Formula & Symmetry & Functional & Result \\
\hline
zinc-blende Si$_{0.5}$Ge$_{0.5}$ & - & DFT-PBE & conventional cell volume 177.0 Å³; number of atoms in the cell 8 \\
Rb6Te5Se & P31m & DFT-r2SCAN & conventional cell volume 560.9 Å³; number of atoms in the cell 12 \\
PbHfF$_6$ & R$\bar{3}$m & DFT-r2SCAN & conventional cell volume (hexagonal axes, 24 atoms) 344.4 Å³; volume per atom 14.35 Å³ \\
CsLuSn2O6 & P63/mcm & DFT-r2SCAN & conventional cell volume (Z = 2) 395.0 Å³; volume per atom 19.75 Å³ \\
LuGa$_2$AlS$_6$ & R3 & PET-MAD-S 1.6 (machine-learned potential) & conventional cell volume (hexagonal axes, Z = 3) 578.5 Å³; volume per atom 19.28 Å³ \\
Th$_2$ScNi$_2$ & P4/mbm & DFT-r2SCAN & conventional cell volume (10 atoms) 214.7 Å³ \\
In$_4$AlAs$_4$Sb & Cm & PET-MAD-S 1.6+D3(BJ) (machine-learned potential) & conventional cell volume 563.5 Å³; number of atoms in the cell 20 \\
Ba$_2$SrFe$_3$O$_9$ & P$\bar{3}$m1 & SevenNet-0 (machine-learned potential) & conventional cell volume 191.4 Å³; number of atoms in the cell 15; volume per atom 12.76 Å³ \\
AlIr$_5$V$_6$O$_{24}$ & Imm2 & r2SCAN+U & conventional cell volume (Z = 4) 1740 Å³ \\
CaGa$_2$O$_4$ & Pna2$_1$ & DFT-r2SCAN & conventional cell volume (Z = 8) 730.2 Å³ \\
YSb$_3$F$_{12}$ & R3m & r2SCAN+D3 & conventional cell volume (hexagonal axes, Z = 3) 841.4 Å³ \\
BaSb2Te4 & I-42d & HSEsol & conventional cell volume 995.7 Å³; number of formula units Z 4; volume per atom 35.56 Å³ \\